Simulation summary

With r2SCAN shifted to the HSE06 gap, we obtain for BaCa(CO3)2 (space group C2/c) a refractive index at 589 nm (at 29° from c) of 1.55, a refractive index at 589 nm (along b) of 1.70 and a refractive index at 589 nm (at 50° from a) of 1.72. Measurements on BaCa(CO3)2 (phase not stated) find a refractive index of 1.673 (single crystal, at 589 nm, in the basal plane).
With r2SCAN+D3(BJ)-ATM, we obtain for high-temperature tetragonal NbPO5 (+1.6% biaxial strain parallel to (100), zero out-of-plane strain) a calculated band gap of 3.69 eV.
With r2SCAN+rVV10 with HSE06 band edges, we obtain for sulfur replacing oxygen (SO) in C9H5CrNO4 (space group P21/c) (defect on 4e at 0.45, 0.62, 0.05, at the chemical potentials of the phases the host would decompose to) (remark: further charges may be stable; Its formation energy is below zero at every Fermi level, so either the crystal takes up this defect in bulk, or a competing phase that would limit it isn't listed) a formation energy with Fermi level at valence band top (charge 0) of -0.33 eV.
With r2SCAN with HSE06's shift, we obtain for amorphous As0.35Se0.35Sb0.3 (remark: a learned potential made the glass; this method failed a lab check: Tauc gap, between like materials) a calculated Tauc gap of 0.737 eV.
With r2SCAN+rVV10 shifted to the HSE06 gap, we obtain for LaAgSe2 (space group P-421m) a calculated onset above band gap of 0.48 eV, an onset of direct absorption at 10 per μm of 3.16 eV, a direct absorption at 589 nm of 0.00 per μm and an efficiency of an ideal solar cell 0.5 μm thick by direct absorption of 11.1 %.
With r2SCAN+U, we obtain for Sr2CoInO5 (space group Cmc21) an energy above hull of 63 meV/atom and a density of 5.83 g/cm³.
Calculations on Mn2PdCuN (space group P4/mmm) with r²SCAN yield a largest spin moment within a sphere of 3.29 μB and a best other order less best altermagnet of -13 meV per magnetic atom.
Calculations on Pnma GdScO3(001) on Fm-3m KBr(110) with r2SCAN+rVV10 with HSE06 band edges (remark: 4f levels left out) yield a valence offset (film less substrate) of 0.925 eV and a conduction offset (film less substrate) of 1.69 eV.